Pb<sub>4</sub>ZnCdSn<sub>2</sub>Te<sub>8</sub> (space group I4/mmm) was studied in r²SCAN (remark: doubtful: the cell and its end members may not have kept one structure), where its ΔH<sub>mix</sub> relative to Pb<sub>2</sub>CdSnTe<sub>4</sub> (P4/mmm) and Pb<sub>2</sub>ZnSnTe<sub>4</sub> (P4/mmm) equals -3.853 meV atom⁻¹.